DFT results

Q: What does LDA give for zirconium titanate (ZrTiO₄) in No. 12?
A: The conventional cell volume (24 atoms) is 299.8 Å³.

Q: What does HSE06+D3 give for B2 PdAl in No. 221?
A: The conventional cell volume (Z = 1) is 27.12 Å³.

Task: estimate the rVV10 result for W₃Te₅Se in No. 8.
Answer: conventional cell volume (18 atoms) 467.1 Å³

Q: What does PBE give for wurtzite lithium bromide in No. 186?
A: The conventional cell volume is 102.6 Å³ and the number of atoms in the cell is 4.

Q: What does rev-vdW-DF2 give for B₂Al₂N₃P in No. 25?
A: The conventional cell volume is 77.10 Å³ and the number of formula units Z is 1.

Task: estimate the PET-MAD-S 1.6 (machine-learned potential) result for HfVCN in No. 160.
Answer: conventional cell volume (hexagonal axes, 12 atoms) 125.0 Å³

Task: estimate the MACE-MPA-0 (machine-learned potential) result for FeCoNi₂B₂ in No. 42.
Answer: conventional cell volume (24 atoms) 211.1 Å³

Task: estimate the PET-MAD-S 1.6+D3(BJ) (machine-learned potential) result for HfTiI₈ in No. 3.
Answer: conventional cell volume 386.1 Å³ and number of atoms in the cell 10

Task: estimate the PBEsol result for RbKSe3 in Cm.
Answer: conventional cell volume (Z = 4) 612.0 Å³ and volume per atom 30.60 Å³

Task: estimate the SCAN result for HfSi₂C₃ in No. 186.
Answer: conventional cell volume (Z = 2) 144.2 Å³ and volume per atom 12.02 Å³

Q: What does rVV10 give for FeGe₂C₆P₆ in No. 162?
A: The conventional cell volume is 300.8 Å³ and the number of formula units Z is 1.

Task: estimate the PBEsol result for Co₄Ni₂Zn₂C in No. 123.
Answer: conventional cell volume 94.38 Å³ and number of formula units Z 1

Q: What does r2SCAN give for Hg₅ZnSe₂Te₄ in No. 156 (remark: doubtful: two programs disagree under PBEsol)?
A: The conventional cell volume is 387.8 Å³, the number of formula units Z is 1 and the volume per atom is 32.32 Å³.

Task: estimate the r2SCAN+rVV10 result for Li₂CoBr₂Cl₂ in No. 74.
Answer: conventional cell volume 588.0 Å³ and number of formula units Z 4

Task: estimate the Stillinger-Weber (force field) result for Cd₅Hg₃Se₄Te₄ in No. 160.
Answer: conventional cell volume (hexagonal axes) 1478 Å³ and number of formula units Z 3

Q: What does PET-MAD-S 1.6 (machine-learned potential) give for W₄MoGe₃ in No. 140?
A: The conventional cell volume is 480.7 Å³ and the number of atoms in the cell is 32.

Q: What does PET-OMat-S (machine-learned potential) give for VRe in No. 11?
A: The conventional cell volume is 56.68 Å³, the number of atoms in the cell is 4 and the volume per atom is 14.17 Å³.

Q: What does PET-MAD-S 1.6 (machine-learned potential) give for MgGa₂SnN₄ in No. 25?
A: The conventional cell volume is 101.6 Å³ and the number of formula units Z is 1.

Q: What does r2SCAN give for Mo₂RuB₂ in No. 71?
A: The conventional cell volume is 111.2 Å³, the number of formula units Z is 2 and the volume per atom is 11.12 Å³.

Q: What does PBE give for CdZnS2 in P3m1?
A: The conventional cell volume is 92.43 Å³, the number of formula units Z is 1 and the volume per atom is 23.11 Å³.

Q: What does r2SCAN+rVV10 give for CaHgSn2As2 in P-3m1?
A: The conventional cell volume is 158.1 Å³ and the number of atoms in the cell is 6.

Task: estimate the r2SCAN result for Ta3NbC4 in Cmmm.
Answer: conventional cell volume 178.8 Å³, number of formula units Z 2 and volume per atom 11.17 Å³

Task: estimate the r2SCAN+rVV10 result for Y6OsTe2 in P-62m.
Answer: conventional cell volume (Z = 1) 241.5 Å³

Task: estimate the r2SCAN+D3(BJ) result for LiSbS₂ in No. 62 (remark: doubtful: two programs disagree under rev-vdW-DF2).
Answer: conventional cell volume (Z = 4) 345.6 Å³ and volume per atom 21.60 Å³